Simulation summary

- Nb₂SbZr (Cmcm): r2SCAN volume 20.4 Å³ per atom
- Ba₂CrInN₄ (P1̄): r2SCAN volume 17.8 Å³ per atom